Calculated properties

PBEsol predicts that ScLaGeH [#139] has a volume of 19 Å³ per atom. r²SCAN+rVV10 gives AlTcSi [#129] a volume of 13 Å³ per atom.